AgO6SbSr2 (P2_1/c, no. 14) by r2SCAN -> hull distance 46 meV per atom, cohesive energy 4.54 eV per atom, D_calc 5.88 g/cm3, formation energy E_f calculated with spin–orbit coupling (SOC) -1.934 eV per atom
TlAuCl2F2 (C2/c) by r²SCAN+rVV10 -> hull distance 92 meV per atom, cohesive energy 2.92 eV per atom, D_calc 6.30 g/cm3, formation energy E_f calculated with spin–orbit coupling (SOC) -1.143 eV per atom
O3SeTl (P2_1/c, no. 14) by r2SCAN -> hull distance 0.0 meV per atom, cohesive energy 3.48 eV per atom, D_calc 6.68 g/cm3, formation energy E_f calculated with spin–orbit coupling (SOC) -0.822 eV per atom
C10H11BrO (P2_1, no. 4) by r²SCAN+rVV10 -> hull distance 142 meV per atom, cohesive energy 4.81 eV per atom, D_calc 1.74 g/cm3
La3WN5 (I4/mcm) by r2SCAN -> hull distance 26 meV per atom, cohesive energy 6.29 eV per atom, D_calc 7.82 g/cm3, formation energy E_f calculated with spin–orbit coupling (SOC) -1.432 eV per atom
Cs2Sc2Te6U (C2/m, no. 12) by r²SCAN+rVV10 -> hull distance 8 meV per atom, cohesive energy 4.18 eV per atom, D_calc 5.22 g/cm3
CdCl2H2S (Cmc2_1, no. 36) by r²SCAN+rVV10 -> hull distance 38 meV per atom, cohesive energy 2.71 eV per atom, D_calc 3.18 g/cm3
B3H27N5Y (P6_3, no. 173) by r²SCAN+rVV10 -> hull distance 35 meV per atom, cohesive energy 3.43 eV per atom, D_calc 1.09 g/cm3